First-principles data

The dilute limit of Al doping in triclinic AlAu15Ag40 [No. 1] was studied in DFT (r2SCAN) (remark: with the Al on Ag), where its heat of solution of the dopant equals -0.41 eV, its heat of solution of the dopant at saturation equals 0.34 eV, its change of volume by one atom of the dopant equals -3.0 Å³ and its binding energy of the dopant with a vacancy equals 0.10 eV.

The dilute limit of Sb doping in orthorhombic Hf15SbN8 [No. 44] was studied in DFT (r2SCAN), where its heat of solution of the dopant equals 3.56 eV, its heat of solution of the dopant at saturation equals 4.95 eV, its change of volume by one atom of the dopant equals 3.4 Å³ and its binding energy of the dopant with a vacancy equals 1.91 eV.

The dilute limit of Sb doping in monoclinic Ga11Nb18Sb [No. 5] was studied in DFT (r2SCAN), where its heat of solution of the dopant equals -0.32 eV, its heat of solution of the dopant at saturation equals 0.65 eV, its change of volume by one atom of the dopant equals 7.6 Å³ and its binding energy of the dopant with a vacancy equals 0.95 eV.